Calculated properties

[r²SCAN+rVV10] RbYCu2Sb2 (P-3m1): colour CIELAB (L*) = 70, colour CIELAB (a*) = 5, colour CIELAB (b*) = 3, colour CIELAB (C*) = 5
[DFT (r2SCAN)] ScNi4Cu (F-43m): density = 7.78 g/cm³, energy above competing phases = 1 meV/atom, cohesive energy = 4.68 eV/atom, states at Fermi level = 0.91 per eV per atom